First-principles data

Formula & Space group & Functional & Electrons outside the atoms per formula unit \\
\hline
Ba$_{3}$Sr$_{3}$Zn$_{4}$ & No. 38 & r2SCAN meta-GGA & 0.37 \\
Y$_{2}$Mg$_{17}$ & No. 166 & r2SCAN meta-GGA & 13.86 \\
Tm$_{6}$Zn$_{23}$ & No. 225 & r2SCAN meta-GGA & 0.17 \\
Ho & Fm-3m & r2SCAN meta-GGA & 0.02 \\
Y4C2P & Cmcm & r2SCAN meta-GGA & 0.10 \\
Ca$_{6}$Ge$_{2}$O & No. 225 & r2SCAN meta-GGA & 0.98 \\
Sr$_{5}$Ga$_{2}$As & No. 140 & r2SCAN meta-GGA & 0.24 \\
Sr$_{2}$Mg$_{2}$Zn$_{15}$ & No. 166 & r2SCAN meta-GGA & 0.08 \\
Ba$_{5}$Au$_{2}$In & No. 140 & r2SCAN meta-GGA & 0.04 \\
Sr2RhN & P4/mmm & r2SCAN+rVV10 & 0.16 \\
Sr$_{3}$Ni$_{2}$ & No. 65 & r2SCAN meta-GGA & 0.17 \\
ScZr$_{8}$ & No. 139 & r2SCAN meta-GGA & 0.03 \\